First-principles data

The neutral Hᵢ defect in Sc₄BiSb₂ (I-42d) (calculated in a cell of 28 atoms) was studied in PBEsol, where its density of states within about 0.4 eV of the Fermi level equals 0.874 states/eV per atom.
The Al(Ga) defect in BaRh₂GaAs (I4mm) (site fraction 1/5) was studied in HSEsol, where its density of states within about 0.4 eV of the Fermi level equals 0.235 states/eV per atom.
Within r²SCAN-L, Pd₆Al (R-3) is found to have a density of states within about 0.4 eV of the Fermi level of 1.039 states/eV per atom.
Ir₆Cu₆Al₁₁Ga (Cm) (widely separated impurity pair) was studied in PBEsol, where its density of states within about 0.4 eV of the Fermi level equals 0.100 states/eV per atom.